Calculated properties

LaIrAl4 (Pmma) by r2SCAN -> interband ε2 (0.5 eV) 11, interband ε2 (0.75 eV) 21, interband ε2 (1 eV) 21, interband ε2 (1.25 eV) 28, interband ε2 (1.5 eV) 33, interband ε2 (2 eV) 29
B4MoV (Immm) by r2SCAN -> interband ε2 (3 eV) 12, interband ε2 (5 eV) 8.4
AuIn3Pd4 (P4/mmm) by r2SCAN -> interband ε2 (3 eV) 8.1, interband ε2 (5 eV) 6.5
Al3C3Ti4V2 (C2/c) by r2SCAN -> interband ε2 (3 eV) 15, interband ε2 (5 eV) 13